Calculated properties

We ran r²SCAN+rVV10 on tetragonal AuK2Cl4 (space group P4/mmm) and found that its hole mass (in the ab plane) is 3.1 m_e.
We ran r²SCAN+U on tetragonal FeBa2TeO6 (space group I4/mmm) and found that its hole mass (in the ab plane) is 2.3 m_e.